Simulation summary

formula & space group & functional & result \\
\hline
tetragonal CuCd2GaTe4 & I-42m, tetragonal & r2SCAN+rVV10 & mean linear thermal expansion at 300 K 7.6 ppm/K; mean linear thermal expansion from 300 to 1000 K 7.9 ppm/K; fully quasi harmonic thermal expansion at 300 K 8.0 ppm/K; mean Gruneisen parameter at 300 K 0.84; thermal pressure at 300 K 1.1 MPa/K; zero point swelling 0.33 % of volume \\
zincblende BeSe & - & GLLB-SC & hole mass (harmonic mean over directions) 0.386 m_e \\